DFT (LDA) predicts that LiRhS2 in P-3m1 has a unit cell volume (Z = 1) of 59.41 Å³.
DFT (PBE) predicts that Mo6C5 in C2/m has a unit cell volume (22 atoms) of 251.1 Å³ and a volume per atom of 11.42 Å³.
hybrid DFT (HSE06) gives Pt5AlGe in P4/mmm a unit cell volume of 108.0 Å³ and a number of formula units Z of 1.
rVV10 gives SnHgSeTe in R3m a unit cell volume (hexagonal axes, Z = 3) of 347.0 Å³.
hybrid DFT (HSE06) predicts that Ag4Al2ScTi in P4/mmm has a unit cell volume of 137.1 Å³, a number of formula units Z of 1 and a volume per atom of 17.14 Å³.
SG4 gives LaGaSi in C2/m a unit cell volume (Z = 4) of 254.4 Å³.
DFT (PBEsol) predicts that C3GeSi4 in P-43m has a unit cell volume (Z = 1) of 100.7 Å³.
r2SCAN+rVV10 gives Mo2NaO4 in P2_1/m a unit cell volume (Z = 4) of 331.8 Å³ and a volume per atom of 11.85 Å³.
DFT (r2SCAN) predicts that SrNi2Cd in R-3m has a unit cell volume (hexagonal axes) of 256.8 Å³ and a number of formula units Z of 3.
DFT (r2SCAN) predicts that CaMg4Sr5 in P4/mmm has a unit cell volume of 395.5 Å³ and a number of formula units Z of 1.
DFT (LDA) gives InN4Sc3 in C2/m a unit cell volume (16 atoms) of 180.1 Å³.
rev-vdW-DF2 gives FeGa3 in P4_2/mnm a unit cell volume (Z = 4) of 254.4 Å³.
rigid-ion Morse (force field) predicts that O6Sr2TiZr in Pmm2 (remark: doubtful) has a unit cell volume of 133.2 Å³ and a number of formula units Z of 1.
rSCAN predicts that Ba2TiPbO6 in Fm-3m has a unit cell volume of 564.8 Å³, a number of atoms in the cell of 40 and a volume per atom of 14.12 Å³.
DFT (r2SCAN) predicts that Cu6PdZn in P-6m2 has a unit cell volume (8 atoms) of 97.36 Å³.
SevenNet-0+D3(BJ) (machine-learned potential) predicts that CaMgO6SrTe in Cm has a unit cell volume of 244.4 Å³ and a number of atoms in the cell of 20.